compound	space group	functional	total spin moment per formula unit [μB]
monoclinic Bi2Be3P4	#3	r²SCAN+rVV10	0.00